V5Ga (space group Cmmm)
functional: r²SCAN
shear modulus: 73.3 GPa
elastic modulus (E): 188 GPa
Poisson's ratio (μ): 0.28
calculated density: 6.55 g/cm3
inverse volume compressibility: 145 GPa
A^U: 0.22

orthorhombic scandium monogermanide (space group Pnma)
functional: r²SCAN
shear modulus: 68.9 GPa
elastic modulus (E): 167 GPa
Poisson's ratio (μ): 0.21
calculated density: 5.13 g/cm3
inverse volume compressibility: 97.6 GPa
A^U: 0.23

cubic Co₃Ni (space group Pm3̄m)
functional: r²SCAN
shear modulus: 86 GPa
elastic modulus (E): 228 GPa

trigonal Zr₁₈SnAs₉Te₁₇ (space group P3m1)
functional: r²SCAN
shear modulus: 14 GPa
elastic modulus (E): 37 GPa

Zr4Au3 (space group I4/mmm)
functional: r²SCAN
shear modulus: 53.2 GPa
elastic modulus (E): 141 GPa
Poisson's ratio (μ): 0.32
calculated density: 11.1 g/cm3
inverse volume compressibility: 130 GPa
A^U: 0.56

BaCu2Si (space group P63/mmc)
functional: r²SCAN
shear modulus: 27.5 GPa
elastic modulus (E): 72.4 GPa
Poisson's ratio (μ): 0.31
calculated density: 5.72 g/cm3
inverse volume compressibility: 62.9 GPa
A^U: 3.6

orthorhombic Nb₂Co₃Rh₃ (space group Pmmm)
functional: r²SCAN
shear modulus: 106 GPa
elastic modulus (E): 274 GPa
Poisson's ratio (μ): 0.29
calculated density: 10.4 g/cm3
inverse volume compressibility: 216 GPa
A^U: 1.3

tetragonal Zr₅MnSb₂ (space group I4/mcm)
functional: r²SCAN
shear modulus: 60.0 GPa
elastic modulus (E): 153 GPa
Poisson's ratio (μ): 0.27
calculated density: 7.27 g/cm3
inverse volume compressibility: 111 GPa
A^U: 0.38

Hf6InAl (space group P4/mmm)
functional: r²SCAN
shear modulus: 67.3 GPa
elastic modulus (E): 168 GPa
Poisson's ratio (μ): 0.25
calculated density: 12.1 g/cm3
inverse volume compressibility: 111 GPa
A^U: 0.54

orthorhombic Sr₁₁InSb₉ (space group Iba2)
functional: r2SCAN+rVV10
shear modulus: 23.8 GPa
elastic modulus (E): 58.4 GPa
Poisson's ratio (μ): 0.22
calculated density: 5.04 g/cm3
inverse volume compressibility: 35.1 GPa
A^U: 0.10
experiment: density = 5.086 g/cm³ (orthorhombic, 120 K, X-ray density)

monoclinic ZnMnF₄ (space group C2/c)
functional: r2SCAN+U
shear modulus: 27.7 GPa
elastic modulus (E): 73.2 GPa
Poisson's ratio (μ): 0.32
calculated density: 4.68 g/cm3
inverse volume compressibility: 64.1 GPa
A^U: 3.4

orthorhombic NaCoPtO₄ (space group Pmmn)
functional: r²SCAN
shear modulus: 43 GPa
elastic modulus (E): 112 GPa

ZnNi3B4O10 (space group P1)
functional: r2SCAN+U
shear modulus: 57.6 GPa
elastic modulus (E): 153 GPa
Poisson's ratio (μ): 0.33
calculated density: 4.35 g/cm3
inverse volume compressibility: 137 GPa
A^U: 1.6

Cs3La(N3)6 (space group P-1)
functional: r²SCAN
shear modulus: 7.8 GPa
elastic modulus (E): 20.9 GPa
Poisson's ratio (μ): 0.34
calculated density: 3.29 g/cm3
inverse volume compressibility: 21.9 GPa
A^U: 0.96

Cu3Co3Te2O12 (space group R-3)
functional: r2SCAN+U
shear modulus: 70 GPa
elastic modulus (E): 183 GPa

cubic SrAg₃Ti₄O₁₂ (space group Im3̄)
functional: r²SCAN
shear modulus: 110 GPa
elastic modulus (E): 280 GPa
Poisson's ratio (μ): 0.28
calculated density: 5.98 g/cm3
inverse volume compressibility: 208 GPa
A^U: 0.03

cubic Cu₆IrO₈Br (space group Fm3̄m)
functional: r²SCAN
shear modulus: 64.9 GPa
elastic modulus (E): 173 GPa
Poisson's ratio (μ): 0.34
calculated density: 6.96 g/cm3
inverse volume compressibility: 175 GPa
A^U: 0.08

monoclinic Mn₃NiP₄ (space group Pm)
functional: r²SCAN
shear modulus: 109 GPa
elastic modulus (E): 247 GPa
Poisson's ratio (μ): 0.13
calculated density: 5.92 g/cm3
inverse volume compressibility: 112 GPa
A^U: 0.19

tetragonal Y₂PtIn₈ (space group P4/mmm)
functional: r²SCAN
shear modulus: 30 GPa
elastic modulus (E): 79 GPa

LiTcO4 (space group I-4)
functional: r2SCAN+rVV10
shear modulus: 2 GPa
elastic modulus (E): 4 GPa

tetragonal Nb₂Mo₃Ge₃ (space group I4/m)
functional: r²SCAN
shear modulus: 106 GPa
elastic modulus (E): 272 GPa

triclinic La₂LuTh₄N₇ (space group P1)
functional: r²SCAN
shear modulus: 86 GPa
elastic modulus (E): 218 GPa

ZrPtGa (space group P-62m)
functional: r²SCAN
shear modulus: 76.6 GPa
elastic modulus (E): 200 GPa
Poisson's ratio (μ): 0.30
calculated density: 11.2 g/cm3
inverse volume compressibility: 170 GPa
A^U: 0.26

orthorhombic Ti₂NiB₃ (space group Cmcm)
functional: r²SCAN
shear modulus: 192 GPa
elastic modulus (E): 455 GPa